## Sc₅Mo₄Ru₆ [I4/mmm]
DFT-PBEsol results
enthalpy of formation: -0.33 eV per atom